We ran PET-OMAD-S (machine-learned potential) on GaIn2P3 [I-4m2] and found that its unit cell volume is 282.8 Å³, its number of atoms in the cell is 12 and its volume per atom is 23.57 Å³.

We ran r2SCAN+rVV10 on Cd4KP3 [P4/mmm] and found that its unit cell volume (8 atoms) is 194.6 Å³.

When chalcopyrite CdGeP2 [I-42d] is calculated with vdW-DF-cx, the unit cell volume (Z = 4) is 367.3 Å³ and the volume per atom is 22.96 Å³.

We ran r²SCAN on InPd2Mg [Fm-3m] and found that its unit cell volume is 265.3 Å³ and its number of atoms in the cell is 16.

When Pb2Cd2S3Te [Amm2] is calculated with r²SCAN, the unit cell volume is 491.6 Å³ and the number of formula units Z is 2.

We ran MACE-MPA-0 (machine-learned potential) on NbLaPb2S5O [Pmm2] and found that its unit cell volume (Z = 1) is 268.5 Å³ and its volume per atom is 26.85 Å³.

When AlNa2BS4 [I-42m] is calculated with r²SCAN, the unit cell volume is 320.3 Å³ and the number of atoms in the cell is 16.

When PbPd5Si [P4/mmm] is calculated with r²SCAN, the unit cell volume is 113.1 Å³ and the number of formula units Z is 1.